Calculated properties

When Mo<sub>4</sub>GeC<sub>2</sub>P in P-6m2 is calculated with PBEsol, the unit cell volume (Z = 1) is 101.9 Å³ and the volume per atom is 12.74 Å³.
We ran r2SCAN+SOC on V<sub>2</sub>Al in Fmmm and found that its unit cell volume (Z = 4) is 165.8 Å³.
When Nb<sub>2</sub>CSb MAX phase in P6<sub>3</sub>/mmc is calculated with PBEsol, the unit cell volume (Z = 2) is 124.2 Å³.
When Ge<sub>7</sub>C in P-43m is calculated with GFN1-xTB (tight binding), the unit cell volume is 170.1 Å³ and the number of formula units Z is 1.
When NiPtAl2 in P4/mmm is calculated with PET-OMat-S (machine-learned potential), the unit cell volume (Z = 1) is 54.01 Å³.
When Mg<sub>3</sub>Be<sub>12</sub>Sc<sub>2</sub>N<sub>12</sub> in P-31m is calculated with r²SCAN, the unit cell volume (Z = 1) is 230.0 Å³.
We ran r²SCAN on Ag2HgGeSe2Te2 in C2 and found that its unit cell volume is 470.7 Å³ and its number of atoms in the cell is 16.
When chromium diboride (CrB<sub>2</sub>) in P6<sub>3</sub>/mmc is calculated with PBEsol, the unit cell volume (Z = 4) is 91.96 Å³.
We ran r²SCAN on Y<sub>2</sub>Ge<sub>3</sub>N<sub>4</sub> in P-3m1 and found that its unit cell volume is 128.4 Å³, its number of atoms in the cell is 9 and its volume per atom is 14.27 Å³.
When MoSn<sub>2</sub>S<sub>6</sub> in C2/m is calculated with rev-vdW-DF2, the unit cell volume is 386.0 Å³ and the number of formula units Z is 2.
When YZn<sub>3</sub>C<sub>2</sub> in P6/mmm is calculated with WC, the unit cell volume (Z = 1) is 76.16 Å³.
When La2AlGaO6 in R-3 is calculated with PBEsol, the unit cell volume (hexagonal axes, 30 atoms) is 337.3 Å³ and the volume per atom is 11.24 Å³.
We ran PET-OMat-S (machine-learned potential) on Cr<sub>2</sub>WHfN<sub>4</sub> in P3m1 and found that its unit cell volume is 155.0 Å³ and its number of atoms in the cell is 16.
When cobalt mononitride (CoN) in F-43m is calculated with LDA, the unit cell volume is 72.70 Å³ and the number of atoms in the cell is 8.
When tantalum diboride (TaB<sub>2</sub>) in R-3m is calculated with PBEsol, the unit cell volume (hexagonal axes, Z = 15) is 417.6 Å³.
We ran rev-vdW-DF2 on TaMoSe2S2 in P-6m2 and found that its unit cell volume is 119.3 Å³ and its number of formula units Z is 1.